DFT results

Ca₆AgAu₃ in P2₁/m by r2SCAN => Ag 4d electron count per atom (filled states) 9.9, mean energy of the filled silver 4d states measured from the Fermi level -5.16 eV, Au 5d electron count per atom (filled states) 9.9, mean energy of the filled gold 5d states measured from the Fermi level -4.84 eV
Mg₂TiIr₅Si₂ in P4/mbm by r2SCAN => Bader partial charge averaged over Mg sites 1.68 e, Bader partial charge averaged over Ti sites 1.57 e, Bader partial charge averaged over Ir sites -1.54 e, Bader partial charge averaged over Si sites 1.40 e
Ca₃Rh₉Sn₃Si₂ in P6̄2m, 119Sn Mössbauer spectroscopy by r2SCAN => Sn isomer shift relative to CaSnO₃ or SnO₂ 1.44 mm/s, quadrupole splitting (QS) at the Sn site -0.82 mm/s, EFG Vzz (Sn) 9.82 ×10²¹ V/m², EFG asymmetry (Sn) 0.12
Ag₃Sn₂Ge₃P₆ in I4̄3m, point defect Si_P by r²SCAN with HSE06 band edges => (0/−1) charge transition level above the VBM 0.02 eV, (0/−1) charge transition level below the CBM 0.48 eV